We ran r2SCAN on Sr₂MgSbO₆ (space group R-3, no. 148) and found that its EFG tensor eigenvalue Vzz for O is 4.59 ×10²¹ V/m², its quadrupole asymmetry parameter for oxygen is 0.11, its magnitude of CQ(O) is 2.84 MHz and its position of the highest-frequency peak in the oxygen NQR spectrum is 0.851 MHz.
When VMoP₂ (space group Pmc2₁, no. 26) (2 + 2 superlattice) is calculated with r2SCAN, the E_form is -0.80 eV atom⁻¹.
We ran r2SCAN on BaMgH₄ (space group Cmcm, no. 63) (remark: has imaginary modes) and found that its maximum phonon frequency is 1488 1/cm and its highest zone-centre LO frequency is 1488 1/cm.
We ran r2SCAN on LiCmOSe (space group P4/nmm, no. 129) and found that its formation energy relative to the convex hull is 0.0 meV atom⁻¹, its E_coh per atom is 5.21 eV atom⁻¹, its mass per unit volume is 8.15 g/cm^3, its net magnetic moment is 0.00 μB per formula unit and its E_form (SOC) is -2.510 eV atom⁻¹.
When Mg₂Pd₂In (space group Immm, no. 71) is calculated with r2SCAN, the worst-axis ρ0λ is 18.7 ×10⁻¹⁶ Ω m².
When Ni₂InSn (space group P-6m2, no. 187) is calculated with r²SCAN+rVV10, the density of states N(E) averaged over approximately EF ± 0.4 eV is 0.478 states/eV per atom.
When Sc₈Ru₂Al (space group Imm2, no. 44) is calculated with r2SCAN, the EFG tensor eigenvalue Vzz for Ru is 7.77 ×10²¹ V/m², the quadrupole asymmetry parameter for ruthenium is 0.70, the magnitude of CQ(Ru) is 86.4 MHz, the position of the highest-frequency peak in the ruthenium NQR spectrum is 24.0 MHz, the EFG tensor eigenvalue Vzz for Al is -0.86 ×10²¹ V/m² and the quadrupole asymmetry parameter for aluminum is 0.78.
We ran r2SCAN on the interface between Pd₃W and amorphous ZrO₂ (remark: a learned potential made the glass) and found that its work function of the separated electrode is 4.548 eV and its work of separation W_sep without relaxation is 1.067 J m⁻².
We ran r2SCAN on Zr₂Ir (space group I4/mcm, no. 140) and found that its imaginary part of the interband dielectric function at 3 eV is 15 and its imaginary part of the interband dielectric function at 5 eV is 12.
When a C monovacancy (VC) in C₁₁H₁₆Cl₃N₅Pd (space group P-1, no. 2) (site 2i at 0.05 0.22 0.07, in equilibrium with the phases into which the crystal would decompose) is calculated with r²SCAN+rVV10 with HSE06 band edges (remark: further charges may be stable), the formation energy for EF in the middle of the band gap is 1.68 eV.
We ran r²SCAN+rVV10 on Sr₅Ag₂Bi₅ (space group C2/m, no. 12) and found that its first-neighbor distance r(Ag–Bi) is 2.84 Å, its closest Bi–Bi contact distance is 3.23 Å, its first-neighbor distance r(Sr–Ag) is 3.37 Å and its first-neighbor distance r(Sr–Bi) is 3.41 Å.
When LaNbO4 (space group P2/c) (at 600 K) is calculated with r2SCAN, the frequency at which the normalised accumulated lattice thermal conductivity reaches 50% is 73 1/cm and the frequency at which the normalised accumulated lattice thermal conductivity reaches 90% is 435 1/cm.